DFT results

With DFT (r2SCAN), we obtain for L10 NiPt a volume of the unit cell of 26.30 Å³ and a number of atoms in the cell of 2.

Calculations on GeAs₄STe₆ (space group P-3m1, #164) with rev-vdW-DF2 yield a volume of the unit cell of 322.1 Å³ and a number of atoms in the cell of 12.

With DFT-PBEsol, we obtain for rock-salt strontium sulphide a volume of the unit cell of 213.5 Å³ and a number of formula units Z of 4.

Calculations on Zr₅CuSn₃ (space group P6₃/mcm, #193) with PET-OMat-S (machine-learned potential) yield a volume of the unit cell (18 atoms) of 382.9 Å³ and a volume per atom of 21.27 Å³.

Calculations on Ag₂BeCl₄ (space group Fd-3m, #227) with PBE0 yield a volume of the unit cell of 1186 Å³, a number of formula units Z of 8 and a volume per atom of 21.17 Å³.

With r²SCAN+SOC, we obtain for ordered Rb₀.₅K₁.₅N₂F (space group Cm, #8) a volume of the unit cell (20 atoms) of 382.2 Å³.

With r²SCAN+D3(BJ), we obtain for 3R-NbS2 (space group R3m) a volume of the unit cell (hexagonal axes) of 175.0 Å³ and a number of atoms in the cell of 9.

With MS2, we obtain for rock-salt gallium(III) phosphide a volume of the unit cell (Z = 4) of 134.4 Å³.

With DFT (r2SCAN), we obtain for RuIr (space group P-6m2, #187) a volume of the unit cell of 27.70 Å³ and a number of atoms in the cell of 2.

With CHGNet 0.3.0 (machine-learned potential), we obtain for BaMoV2O8 (space group P-3m1) a volume of the unit cell of 204.1 Å³ and a number of formula units Z of 1.

With r²SCAN+U, we obtain for RbFeSiO₄ (space group Cm, #8) a volume of the unit cell of 238.3 Å³ and a number of formula units Z of 2.

Calculations on NdThCo₄ (space group R3m, #160) with DFT (r2SCAN) yield a volume of the unit cell (hexagonal axes) of 293.4 Å³, a number of formula units Z of 3 and a volume per atom of 16.30 Å³.